Simulation summary

PET-OMat-S+D3(BJ) (machine-learned potential) gives Ga₂SSeTe (space group Cm) (remark: without LO-TO splitting) a top optical phonon of 316 cm⁻¹. r2SCAN gives WNa₄O₅ (space group P-1) a field gradient Vzz (W) of -30.0 ×10²¹ V/m² and a field gradient's asymmetry (W) of 0.38. r2SCAN + spin-orbit coupling predicts that Ge (space group Pbcm) has a r2SCAN gap with the coupling of 0.53 eV. HSE06 predicts that the (100) surface of Ag3AsSe4 (space group Pmn21) (11.9 Å film) has a theoretical band gap of 1.47 eV. r2SCAN + spin-orbit coupling gives Fe3NiIr4 (space group I4/mmm) a magnetic anisotropy constant of 12.4 MJ/m³ and a magnetic anisotropy energy of 2.0 meV per magnetic atom. r2SCAN with HSE06's shift gives glassy Ge–As–Te–Se (6 at.% Ge, 19 at.% As, 68 at.% Te and 7 at.% Se) (remark: a learned potential made the glass; this method failed a lab check: Tauc gap, between like materials) a theoretical Tauc gap of 0.648 eV. r2SCAN + spin-orbit coupling predicts that CB electrons in MoTbO₄Cl (space group C2/m) has a Seebeck coefficient at 900 K (doping 1e+18 per cm³) of -687 μV/K, a Seebeck coefficient at 900 K (doping 1e+19 per cm³) of -489 μV/K, a Seebeck coefficient at 900 K (doping 1e+20 per cm³) of -293 μV/K and a Seebeck coefficient at 900 K (doping 1e+21 per cm³) of -119 μV/K. r2SCAN predicts that IrIn₂MgO₆ (space group R3) has a mean electron mass of 6.70 electron masses. r2SCAN with HSE06 band edges predicts that a H-on-N substitution (H_N) in orthorhombic Ta₃N₅ (site 8f at 0 0.05 0.12) (remark: further charges may be stable) has a transition level above valence band (+2/+1) of 2.22 eV, a transition level below conduction band (+2/+1) of 0.01 eV, a transition level above valence band (+1/0) of 2.23 eV and a transition level below conduction band (+1/0) of 0.00 eV. r2SCAN+rVV10 predicts that C₆H₆O₄ (space group P2₁/m) has an electron density of states mass of 6.4 m_e, an effective density of conduction states at 300 K of 4e+20 per cm³, a distance to the next conduction band of 0.02 eV, a hole mass of 2.4 m_e, a hole density of states mass of 3.6 m_e and an effective density of valence states at 300 K of 1.7e+20 per cm³. r2SCAN gives Ni₆MnAs (space group Fm-3m) a magnetisation μ0M in r2SCAN of 0.91 T. HSE06 predicts that Co₂LuGe₂ (space group I4/mmm) (+3% uniaxial strain along [001], other dimensions held) has a lowest optical phonon at the zone centre (negative if imaginary) of 98.65 cm⁻¹. r2SCAN predicts that the (110) surface of GeV4S8 (space group I-4m2) (ending in 2 S over 2 S and 2 V) has an outer atoms move out from slab middle (S) of 0.01 Å. r2SCAN predicts that the (112) surface plane of GaCuNi₆ (space group P4/mmm) has a work function of 4.90 eV. r2SCAN+rVV10 with HSE06 band edges gives In on Sn's site in K3PaSn2S6 (space group C2/m) (in the growth that favours it most) a formation energy with Fermi level in mid gap of 0.76 eV. r2SCAN+rVV10 gives P4₂/mcm AgTaF₆(102) covered by R-3m PdCoO₂(0001) (remark: this method failed a lab check: work of separation) a work of separation of 1.34 J/m².